ZnGeO3(0001)/PbS(111) interface; r2SCAN+rVV10; interfacial work of separation: 0.54 J/m^2; smallest cross-interface atomic separation: 2.33 Å; dipole potential step across the interface: 0.20 eV